{"compound": "ordered Hf₁.₅Zr₀.₅N", "space_group": "Amm2", "method": "r2SCAN", "unit cell volume (12 atoms) [Å³]": 185.7, "volume per atom [Å³]": 15.48}
{"compound": "In5AlAsSb5", "space_group": "P1", "method": "PBE", "unit cell volume [Å³]": 413.2, "number of atoms in the cell": 12}
{"compound": "Cu₂PbGeSe₄", "space_group": "I4̄", "method": "PBE", "unit cell volume (Z = 2) [Å³]": 419.2}
{"compound": "molybdenum chloride (MoCl)", "space_group": "R3̄m", "method": "vdW-DF-C09", "unit cell volume (hexagonal axes, Z = 6) [Å³]": 203.9}
{"compound": "barium zirconium fluoride (BaZr₂F₁₀)", "space_group": "C2/c", "method": "r2SCAN", "unit cell volume (52 atoms) [Å³]": 799.2}
{"compound": "titanium molybdenum arsenide (TiMoAs₂)", "space_group": "Pmc2₁", "method": "r2SCAN", "unit cell volume [Å³]": 133.7, "number of atoms in the cell": 8}
{"compound": "scandium indium oxide (Sc₃InO)", "space_group": "Pmmm", "method": "rev-vdW-DF2", "unit cell volume [Å³]": 89.18, "number of formula units Z": 1}
{"compound": "intermetallic Ni₆Cu₂SnPb₁₁", "space_group": "Pm", "method": "HISS", "unit cell volume (Z = 1) [Å³]": 421.6}
{"compound": "KIrTe2", "space_group": "P-3m1", "method": "MS2", "unit cell volume (4 atoms) [Å³]": 110.8}
{"compound": "bismuth antimonide", "space_group": "P2/c", "method": "PBEsol", "unit cell volume [Å³]": 258.9, "number of formula units Z": 4}
{"compound": "In3GaP2Sb2", "space_group": "C2/m", "method": "PET-OMat-S (machine-learned potential)", "unit cell volume [Å³]": 381.1, "number of formula units Z": 2}
{"compound": "Cr2BF9", "space_group": "P4132", "method": "r2SCAN+U+rVV10", "unit cell volume (48 atoms) [Å³]": 595.2}
{"compound": "boron phosphide", "space_group": "P4₂/mnm", "method": "BLYP", "unit cell volume (8 atoms) [Å³]": 102.5}
{"compound": "Fr2AgF6", "space_group": "Fm-3m", "method": "PET-MAD-S 1.6 (machine-learned potential)", "unit cell volume (Z = 4) [Å³]": 744.7}
{"compound": "NiAl2", "space_group": "Immm", "method": "LDA", "unit cell volume (6 atoms) [Å³]": 75.35, "volume per atom [Å³]": 12.56}
{"compound": "C15 NdPt₂", "method": "vdW-DF3-opt2", "unit cell volume (24 atoms) [Å³]": 465.1}